Simulation summary

We ran r²SCAN on trigonal ordered Ge0.5Si0.5 (space group No. 164) and found that its energy above hull is 27 meV/atom, its cohesive energy is 4.25 eV/atom and its density is 3.91 g/cm³.
When cubic TaTiFe4 (space group No. 216) is calculated with GAM (remark: doubtful), the lowest optical phonon at the zone centre (negative if imaginary) is 146.6 cm⁻¹.
We ran r²SCAN+SOC on trigonal HfTiOS (space group No. 164) and found that its volume is 13 Å³ per atom.
When 1T-vanadium disulfide (space group No. 164) is calculated with r²SCAN+D4, the density is 3.59 g/cm³, the energy above competing phases is 30 meV/atom and the states at Fermi level is 0.14 per eV per atom.
We ran r²SCAN on monoclinic K3Gd(BH4)6 (space group No. 14) and found that its magnetisation is 0.23 T.
We ran r²SCAN shifted to the HSE06 gap on InO(OH) (space group P213) and found that its onset of direct absorption at 10 per μm is 4.69 eV, its direct absorption at 589 nm is 0.00 per μm and its efficiency of an ideal solar cell 0.5 μm thick by direct absorption is 1.2 %.
When tetragonal Ti2Fe2RhPtAl2 (space group No. 115) is calculated with r²SCAN, the magnetisation is 0.022 T and the spin polarisation at Fermi level is 1 %.
When PbLaBr5 (space group P21/m) is calculated with r²SCAN+rVV10, the electrons per atom (filled shells, Pb 6s) is 2.0, the band centre from the valence band top (filled shells, Pb 6s) is -6.15 eV, the electrons per atom (filled shells, Pb 6p) is 1.4, the electrons per atom (filled shells, La 5d) is 1.7, the electrons per atom (filled shells, La 4f) is 0.2 and the band centre from the valence band top (filled shells, La 4f) is -1.19 eV.
When monoclinic ScHf9N12 (space group No. 12) is calculated with r²SCAN, the computed band gap is 0.0 eV.
We ran r²SCAN with HSE06 band edges on a missing Ti atom (v_Ti) in ordered inverse spinel magnesium orthotitanate (at the allowed chemical potentials that minimize its formation energy) (remark: further charges may be stable) and found that its formation energy with Fermi level at valence band top (charge -2) is 10.98 eV, its formation energy with Fermi level at valence band top (charge -3) is 13.58 eV and its formation energy with Fermi level at valence band top (charge -4) is 16.91 eV.
We ran r²SCAN on NiIr4 (space group R-3m) and found that its interband ε2 (3 eV) is 18 and its interband ε2 (5 eV) is 7.4.
We ran GGA-PBEsol on tetragonal CsKLi2Te2 (space group No. 99) and found that its computed smallest direct gap is 2.249 eV.
We ran r²SCAN on tetragonal VPd9Cu2 (space group No. 123) and found that its states at the Fermi level per eV per atom of its element (V 3d) is 1.84, its states at the Fermi level per eV per atom of its element (Pd 4d) is 1.02 and its states at the Fermi level per eV per atom of its element (Cu 3d) is 0.22.
When triclinic ordered Ta0.5Nb0.5P2 (space group No. 2) is calculated with GGA-PBEsol, the formation energy is -0.8 eV per atom.
When Y2Se2S (space group Cmcm) is calculated with r²SCAN, the rms displacement along one axis at 0 K (Y) is 0.041 Å, the rms displacement along one axis at 0 K (Se) is 0.043 Å and the rms displacement along one axis at 0 K (S) is 0.050 Å.
When rhombohedral K3AgU3S8 (space group No. 166) is calculated with r²SCAN+rVV10, the magnetisation is 0.17 T.